formula, symmetry, functional, remark, result
Ti3NbO8, #10, GFN1-xTB (tight binding), -, cell volume (12 atoms) 113.6 Å³
CsB2F7, #5, PBE, -, cell volume 359.2 Å³; number of formula units Z 2
carbon (C), #69, r2SCAN+D3, -, cell volume (8 atoms) 71.12 Å³
Rh2NiGa3, #123, PBEsol, -, cell volume (6 atoms) 77.60 Å³; volume per atom 12.93 Å³
FeGa, #221, r2SCAN, -, cell volume (2 atoms) 25.40 Å³
W3RhP2, #59, r2SCAN+rVV10, -, cell volume (Z = 4) 349.7 Å³
Yb3PbC, #221, r2SCAN, doubtful: two programs disagree under PBEsol, cell volume (Z = 1) 120.0 Å³
Mg2Zn2TeS3, #8, r2SCAN+D4, -, cell volume (16 atoms) 369.1 Å³; volume per atom 23.07 Å³
ZnGa4Al, #15, r2SCAN, -, cell volume (Z = 4) 420.5 Å³; volume per atom 17.52 Å³
Mg3SSe2, #71, HSE06, -, cell volume (12 atoms) 231.9 Å³; volume per atom 19.32 Å³
Na2SnOTe, #71, r2SCAN, -, cell volume 502.6 Å³; number of formula units Z 4
TaAu4, #87, r2SCAN+rVV10, -, cell volume 170.6 Å³; number of formula units Z 2; volume per atom 17.06 Å³
ScAlN2, #26, PBEsol, -, cell volume 93.62 Å³; number of formula units Z 2
VNi8, #139, MACE-MPA-0 (machine-learned potential), -, cell volume 199.1 Å³; number of atoms in the cell 18
MnFe2Co3, #123, MACE-MPA-0 (machine-learned potential), -, cell volume (6 atoms) 70.46 Å³; volume per atom 11.74 Å³
beta-SrSi2, I41/amd, PBEsol, -, cell volume 265.0 Å³; number of atoms in the cell 12; volume per atom 22.08 Å³